Computed values

| compound | symmetry | theory | remark | result | expt. |
|---|---|---|---|---|---|
| RbLiTe | P4/nmm, #129 | GGA-PBEsol | doubtful | hole eff. mass (directional harmonic avg.) 0.736 mₑ | - |
| MnTh2N4 | I4/mmm | r²SCAN | - | Vzz(Mn) 7.04 ×10²¹ V/m²; manganese electric field gradient (EFG) asymmetry parameter 0.03; magnitude of the Mn quadrupole coupling constant 56.2 MHz; highest zero-field quadrupole resonance frequency of the Mn nuclei 16.9 MHz; Vzz(Th) -24.7 ×10²¹ V/m²; thorium electric field gradient (EFG) asymmetry parameter 0.02 | - |
| ordered SnTe0.8S0.2 | I4/mmm, #139 | r²SCAN+rVV10 | - | abs. cross section per particle volume (small sphere in water, 400–700 nm) 9.1 μm²/μm³; abs. cross section per particle volume (small sphere in water, 700–1350 nm) 1.8 μm²/μm³ | - |
| zeta-V2O5 | C2/m, #12 | DD-RSH-CAM | - | theoretical width of the largest electronic gap close to EF 4.090 eV; theoretical energy gap between occupied and unoccupied states 4.090 eV | V2O5 (Pmmn): band gap = 2.17 eV (n-type, bulk oxide) |